Compound & Space group & System & Theory & Remark & Result & lab value \\
\hline
Ge2Sb2Se5 & P-3m1 & - & r2SCAN+rVV10 & - & Ge-projected ⟨ω$_{ph}$⟩ 125 cm-1; Sb-projected ⟨ω$_{ph}$⟩ 94 cm-1; Se-projected ⟨ω$_{ph}$⟩ 118 cm-1 & - \\
La$_4$SbAs$_2$Se & P2/m, #10 & - & r2SCAN+rVV10 & - & unscreened Drude plasma energy 3.19 eV; lowest bulk plasmon energy 0.97 eV; spectral width of the transmission window above the plasmon 0.28 eV; solar energy absorption of an opaque layer 67 %; light transmittance τ$_v$ of a 10 nm layer 48 %; hyperbolic bandwidth 0.00 eV & - \\
CuAgGeS$_3$ & Cm, #8 & - & PBEsol & - & formation energy per atom -0.3 eV atom⁻¹ & - \\
Cd$_5$MnBr$_{12}$ & C2/m, #12 & - & r2SCAN+U+rVV10 & - & minimum Mn–Br interatomic distance 2.71 angstrom; minimum Cd–Br interatomic distance 2.78 angstrom & - \\
Ca4Al6O12Te & I-43m & neutral Te vacancy, Te-rich & r2SCAN & - & formation energy before relaxation 4.51 eV; ΔM$_{tot}$ 0.0 μ_B & - \\
Zr2AuIn & P4/mmm & - & r2SCAN & - & In 5p orbital occupancy per atom 2.3; In 5p-band center vs. E$_F$ (occupied states) -2.79 eV & - \\
NiAg$_4$O & I4/mmm, #139 & (0 0 1) facet & r2SCAN & - & surface formation energy 0.6 J m-2 & - \\
Imma Zn2SnO4(101) [spinel (111)] on I41/amd YVO4(110) & - & - & r2SCAN+rVV10 with HSE06 band edges & - & hole barrier from Zn$_2$SnO$_4$ into YVO$_4$ 2.32 eV; electron barrier from YVO$_4$ into Zn$_2$SnO$_4$ 0.68 eV & - \\
AgGaGeTe$_4$ & I-4, #82 & - & r2SCAN+rVV10 & - & 11 component of the elastic stiffness tensor in Voigt notation 48.1 GPa; 12 component of the elastic stiffness tensor in Voigt notation 22.4 GPa; 13 component of the elastic stiffness tensor in Voigt notation 28.7 GPa; 33 component of the elastic stiffness tensor in Voigt notation 52.0 GPa; 44 component of the elastic stiffness tensor in Voigt notation 26.1 GPa; 66 component of the elastic stiffness tensor in Voigt notation 24.8 GPa & - \\
In3BP3As & P3m1 & - & HSE06 & - & average DOS within approximately ±0.2 eV of the Fermi level 0.026 states/eV per atom & - \\
PbCuPuS3 & #11 & - & HSE06 & - & calculated band gap 1.9 eV & - \\
Ca$_4$LuO(BO$_3$)$_3$ & Cm, #8 & calculated at 300 K & r2SCAN & - & frequency ω at which the normalized cumulative κ$_L$ reaches 50% 67 cm-1; frequency ω at which the normalized cumulative κ$_L$ reaches 90% 265 cm-1 & - \\
Be$_3$Cd$_2$Zn$_2$Se$_7$ & Cm, #8 & Te substitutional on Se (site 2 of 7), 1 out of 21 & PBEsol & - & substitution energy E$_{sub}$ 0.5 eV & - \\
SrIn2Al2 & I4/mmm & - & r2SCAN & - & In 5s orbital occupancy per atom 1.1; In 5s-band center vs. E$_F$ (occupied states) -5.79 eV; In 5p orbital occupancy per atom 2.2; In 5p-band center vs. E$_F$ (occupied states) -3.28 eV; Al 3p orbital occupancy per atom 2.4; Al 3p-band center vs. E$_F$ (occupied states) -2.98 eV & - \\
CaAuZnGa$_2$ & Imm2, #44 & - & r2SCAN & - & imaginary part of the dielectric constant due to interband transitions at 3 eV 12; imaginary part of the dielectric constant due to interband transitions at 5 eV 5.9 & - \\
La$_8$Ir$_3$Te$_4$S & R-3m, #166 & - & r2SCAN+rVV10 & - & Te 5s orbital occupancy per atom 1.6; Te 5s-band center vs. E$_F$ (occupied states) -11.54 eV; Te 5p orbital occupancy per atom 4.5; Te 5p-band center vs. E$_F$ (occupied states) -3.21 eV; S 3p orbital occupancy per atom 4.6; S 3p-band center vs. E$_F$ (occupied states) -4.47 eV & - \\
U$_3$Bi$_4$ & I-43d, #220 & - & PBEsol & - & average DOS within approximately ±0.4 eV of the Fermi level 2.777 states/eV per atom; spin polarisation near the Fermi level 81.63 %; max. atomic spin moment m$_s$ 2.003 μ_B & ordered moment = 1.96 μB (Th3P4 type, for U, U1-4 sites, net moment along [001]) \\
LaAu$_2$O$_4$ & C2/c, #15 & calculated at 600 K & r2SCAN & - & median phonon mean free path for heat conduction 21 nm; thermal-conductivity-weighted median phonon group velocity 2.1 km/s; median relaxation time of heat-carrying phonons 9.2 ps & - \\
NaLi$_2$MoO$_3$F$_3$ & R3, #146 & - & LDA & - & electron band mass 5.57 m₀ & - \\
a-HfO$_2$-SrO (47 mol% SrO, balance HfO$_2$) & - & - & r2SCAN+rVV10 & a learned potential made the glass & harmonic heat capacity at 100 K 0.154 J/g·K; harmonic heat capacity at 150 K 0.216 J/g·K; harmonic heat capacity at 200 K 0.261 J/g·K; harmonic heat capacity at 250 K 0.294 J/g·K; harmonic heat capacity at 300 K 0.317 J/g·K; harmonic heat capacity at 400 K 0.345 J/g·K & - \\
Ba$_2$CuSn$_3$ & Fmmm, #69 & - & r2SCAN & - & solar energy absorption of an opaque layer 55 %; light transmittance τ$_v$ of a 10 nm layer 32 %; hyperbolic bandwidth 0.00 eV; average interband ε₂ between 800 and 2500 nm 18 & - \\
MgZn$_3$Ga$_2$ & Immm, #71 & - & r2SCAN & - & 44 component of the elastic stiffness tensor in Voigt notation 18.0 GPa; 55 component of the elastic stiffness tensor in Voigt notation 10.2 GPa; 66 component of the elastic stiffness tensor in Voigt notation 22.8 GPa & - \\
Ba$_3$Pd$_4$In$_2$ & C2/m, #12 & - & r2SCAN & - & Ba 5d PDOS at E$_F$ (states/eV/Ba atom) 0.42; Pd 4d PDOS at E$_F$ (states/eV/Pd atom) 0.15; In 5s PDOS at E$_F$ (states/eV/In atom) 0.068; In 5p PDOS at E$_F$ (states/eV/In atom) 0.57 & - \\
Ag$_2$V$_2$O$_7$ & C2/c, #15 & - & r2SCAN & - & electron effective mass along b 0.71 m₀; electron effective mass at 11° from c* 3.0 m₀; electron mass 11° off the a-axis 12 m₀ & - \\
MgZnCdSe2Te & Cm & - & PBEsol & - & calculated band gap 0.5 eV & - \\
K$_2$Co$_3$V$_2$O$_8$(OH)$_2$ & C2/m, #12 & - & r2SCAN+U & - & energy above the ground-state hull 0.0 meV/atom; D$_{calc}$ 3.76 g/cm^3 & - \\
La$_3$In$_2$Al$_2$ & C2/m, #12 & - & r2SCAN & - & In 5p orbital occupancy per atom 2.1; In 5p-band center vs. E$_F$ (occupied states) -1.44 eV; Al 3p orbital occupancy per atom 2.2; Al 3p-band center vs. E$_F$ (occupied states) -2.01 eV & - \\
La$_4$Cu$_6$MnS$_{10}$ & P-1, #2 & - & optB86b-vdW & - & calculated direct gap E$_g$^dir 1.29 eV & - \\
Hf$_2$Si & I4/mcm, #140 & Pd substitutional on Si, 1 out of 8 & rMS-RPBEl & - & substitution energy E$_{sub}$ 1.3 eV & - \\
CaCoIn$_4$ & Cmcm, #63 & - & r2SCAN & - & average net Bader charge per Ca atom 1.36 e; average net Bader charge per Co atom -0.50 e; average net Bader charge per In atom -0.22 e & - \\
Ca$_2$SBr$_2$ & R-3m, #166 & - & r2SCAN with spin–orbit coupling & - & valence-band spin-orbit splitting Δ$_{SO}$ 0.25 eV; spin splitting of the valence band 0.00 meV; spin-splitting parameter α of the valence band 0.00 eV Å; spin splitting Δ$_{CB}$ 0.00 meV; linear spin-splitting coefficient of the conduction band 0.00 eV Å & - \\
Ga$_4$AlP$_4$Sb & Cm, #8 & (0 1 0) facet, t$_{film}$ = 7.9 Å & HISS+SOC & - & conduction band minimum below the vacuum level 3.9 eV & - \\